Within r²SCAN, the (001) surface of triclinic Li$_{15}$CuTa$_{16}$O$_{48}$ (No. 2) is found to have a surface energy of 0.6 J/m2.